Measurements on Si3N4 (phase not stated) find a mean surface energy of 1.8 J/m² (powder, clean, not oxidised). We ran r2SCAN+rVV10 on the (0001) surface of alpha-Si3N4 in P31c and found that its surface energy γ is 2.96 J/m².
When monoclinic Sr3Au2Zn4 in C2/m is calculated with DFT-r2SCAN, the n(Au 5d) per atom summed over filled states is 9.8, the Au 5d-band center vs. EF (occupied states) is -4.74 eV, the n(Zn 3d) per atom summed over filled states is 10 and the Zn 3d-band center vs. EF (occupied states) is -7.48 eV.
When BaMnRuO6 in P312 is calculated with r2SCAN+U, the n(Ba 5p) per atom summed over filled states is 5.9, the occupied Ba 5p band center relative to the valence band maximum is -11.05 eV, the n(Mn 3d) per atom summed over filled states is 4.8, the occupied Mn 3d band center relative to the valence band maximum is -4.24 eV, the n(Ru 4d) per atom summed over filled states is 5.4 and the occupied Ru 4d band center relative to the valence band maximum is -4.90 eV.
When tetragonal La2PdPt3Si4 in P-4m2 is calculated with DFT-r2SCAN, the elastic constant C11 is 239 GPa, the elastic constant C12 is 78.6 GPa, the elastic constant C13 is 121 GPa, the elastic constant C33 is 219 GPa, the elastic constant C44 is 78.4 GPa and the elastic constant C66 is 36.5 GPa.
We ran DFT-r2SCAN on monoclinic CsTi2(PO3F)2(PO4)F2 in P2/c and found that its CBM effective mass is 7.80 m_e.
When monoclinic La4B4Cl5 in C2/m is calculated with DFT-r2SCAN, the interband part of Im ε(ω) at a photon energy of 0.5 eV is 11, the interband part of Im ε(ω) at a photon energy of 0.75 eV is 2.8, the interband part of Im ε(ω) at a photon energy of 1 eV is 2.4, the interband part of Im ε(ω) at a photon energy of 1.25 eV is 1.9, the interband part of Im ε(ω) at a photon energy of 1.5 eV is 2.3 and the interband part of Im ε(ω) at a photon energy of 2 eV is 2.7.
When cubic Mg4Ir7Si6 in Im-3m is calculated with DFT-r2SCAN, the average Bader volume of Mg is 5.3 Å^3, the average Bader volume of Ir is 21.4 Å^3 and the average Bader volume of Si is 13.5 Å^3.
We ran DFT-r2SCAN on CaNiRhSi2 in I-4m2 and found that its perceptual lightness L* is 74, its a* (CIELAB colour) is 4, its CIELAB b* (+ yellow, − blue) is 4 and its CIELAB chroma C* is 6.
When orthorhombic CaCuSn4 in Cmcm is calculated with DFT-r2SCAN, the elastic constant C44 is 7.5 GPa, the elastic constant C55 is 14.5 GPa and the elastic constant C66 is 23.7 GPa.
We ran DFT-r2SCAN on amorphous Mo51Y20Zr17Al12 (remark: a learned potential made the glass; this method failed its lab check) and found that its total thermal conductivity at 100 K is 1.92 W/(m·K), its total thermal conductivity at 150 K is 2.73 W/(m·K), its total thermal conductivity at 200 K is 3.51 W/(m·K), its total thermal conductivity at 250 K is 4.28 W/(m·K), its total thermal conductivity at 400 K is 6.60 W/(m·K) and its total thermal conductivity at 500 K is 8.16 W/(m·K).
We ran DFT-r2SCAN on NbV2Sn in P4/mmm and found that its electric field gradient (EFG) Vzz at niobium nuclei is 8.05 ×10²¹ V/m², its EFG asymmetry (Nb) is 0.00, its absolute value of eQV_zz/h at the niobium nucleus is 62.3 MHz, its highest nuclear quadrupole resonance frequency of niobium is 10.4 MHz, its electric field gradient (EFG) Vzz at vanadium nuclei is -3.88 ×10²¹ V/m² and its EFG asymmetry (V) is 0.00.
We ran r2SCAN with HSE06 band edges on substitutional F on the Te site (FTe) in monoclinic CuAlTeSe in Cc (in the growth limit that most favours this defect) (remark: further charges may be stable) and found that its ΔEf(q = +1) with the Fermi energy at the VBM is 1.40 eV and its ΔEf(q = -1) with the Fermi energy at the VBM is 4.19 eV.
When Hf3Se in Cmcm is calculated with DFT-HSE06, the density of electronic states g(E) within roughly 0.2 eV on either side of the Fermi level is 0.419 states/eV per atom.
We ran HSEsol on orthorhombic AgSi2P3 in Cmc21 and found that its E_f is -0.16 eV atom⁻¹.
We ran N12 on rhombohedral KTlI2 in R-3m (P = 4 GPa) and found that its direction-averaged hole mass mh (harmonic mean) is 0.673 m_e.
When S on N's site in Y2(CN2)3 in R-3c is calculated with r2SCAN with HSE06 band edges, the ZPL position for hole capture by a center of charge -1 is 2.84 eV, the lattice relaxation energy for hole capture by the -1 charge state is 1.42 eV, the average phonon energy for hole capture in charge state -1 is 37 meV, the lower limit of the Huang-Rhys parameter for hole capture at q = -1 is 38.3, the classical activation energy for non-radiative capture of a hole by the defect with charge -1 is 0.35 eV and the PL band maximum ħω_max for radiative capture of a VBM hole in charge state -1 is 1.42 eV.